Calculated properties

Task: estimate the Boltzmann equation in r2SCAN result for Cl1 N1 O1 Sm2 [P3m1] (temperature: 300).
Answer: average lattice thermal conductivity at 300 K from the Boltzmann transport equation with r2SCAN 6.85 W/(m K), smallest principal value of the lattice thermal conductivity tensor at 300 K calculated with the r²SCAN functional 1.97 W/(m K), κph anisotropy (most conductive over least conductive direction) at T = 300 K in r2SCAN 4.7, mean relative phonon linewidth at 300 K (r2SCAN) 1.4 % and relative coherence contribution to the lattice thermal conductivity at 300 K (BTE, r2SCAN) 1 %

Task: estimate the Boltzmann equation in r2SCAN result for Th2O(PO4)2 [Cmce] (temperature: 300).
Answer: average lattice thermal conductivity at 300 K from the Boltzmann transport equation with r2SCAN 2.56 W/(m K), smallest principal value of the lattice thermal conductivity tensor at 300 K calculated with the r²SCAN functional 1.99 W/(m K), κph anisotropy (most conductive over least conductive direction) at T = 300 K in r2SCAN 1.8, mean relative phonon linewidth at 300 K (r2SCAN) 3.9 % and relative coherence contribution to the lattice thermal conductivity at 300 K (BTE, r2SCAN) 13 %